Simulation summary

At the r2SCAN level, KBaB5O9 (P21/c) shows a 1D u_rms(K) at 0 K of 0.060 angstrom, a 1D u_rms(Ba) at 0 K of 0.038 angstrom, a 1D u_rms(B) at 0 K of 0.053 angstrom and a 1D u_rms(O) at 0 K of 0.059 angstrom. At the r²SCAN with HSE06 band edges level, a C monovacancy in CaC₂ (I4/mmm, No. 139) shows an E_ZPL (hole capture, initial charge 0) of 1.67 eV, a reorganization energy for hole capture by the q = 0 defect of 0.86 eV, a ⟨ħω⟩ (h⁺ capture, initial q = 0) of 34 meV, a S (Huang–Rhys, lower bound) for h⁺ capture at q = 0 of 25.2, a classical barrier for nonradiative hole capture in charge state 0 of 0.19 eV and an emission peak energy for radiative hole capture in charge state 0 of 0.81 eV. At the HSE06 level, Cs2LiYI6 (Fm-3m) (+2% uniaxial strain along [110], other dimensions held) shows a mean nearest-neighbour (NN) spacing of 3.260 angstrom, a minimum distance from Y to its nearest neighbors of 3.017 angstrom and a longest Y–neighbour distance in the first coordination sphere of 3.021 angstrom. At the r²SCAN+rVV10 level, LaZnBi2 (P4/nmm) shows a formation enthalpy of -0.6 eV/atom. According to r2SCAN, NbMg₁₄Sb (P6̄m2, No. 187) has a calculated energy gap including spin-orbit interaction of 0.00 eV. At the PBEsol level, Ag₃Mo₄ (Fmmm, No. 69) shows a formation enthalpy of 0.4 eV/atom. According to r2SCAN, Al4N3P (P-43m) (+1.5% biaxial strain in the (001) plane) has a volume per atom of 13 Å^3/atom. At the r2SCAN level, Ti₃HgN₂ (P6₃/mmc, No. 194) shows a degree of cancellation of the positive thermal expansivity contribution by negative-γ phonon modes at T = 300 K (r2SCAN meta-GGA) of 0.00 % and a mean linear thermal expansion coefficient at 300 K within the full quasi-harmonic approximation (r2SCAN) of 8.3 ppm/°C. At the r²SCAN shifted to the HSE06 gap+SOC level, Sr2ZnBiSb (Cmc21) shows a long-wavelength index of refraction of 3.48, an ε_inf of 12.1, a refractive index at a wavelength of 589 nm of 4.23, a Δn (long-wavelength limit) of 0.056, an optical birefringence at 589 nm of 0.340 and a direct absorption onset at α = 1 μm⁻¹ of 0.65 eV. According to r2SCAN, CaSc2TiO6 (R3) has a Frohlich constant for electrons of 7.04, a Fröhlich polaron coupling constant for holes of 3.87, a polaron binding energy Ep (holes) of 343 meV and an average LO phonon energy of 84 meV. At the r2SCAN level, PtIrRhTa (Pmmm, No. 47) shows an ε2^inter(3 eV) of 35 and an ε2^inter(5 eV) of 11. At the r²SCAN+U level, Co₃Cr₄P₆O₂₄ (P1̄, No. 2) shows a hull distance of 0.0 meV atom⁻¹ and a calculated density of 3.96 g/cc.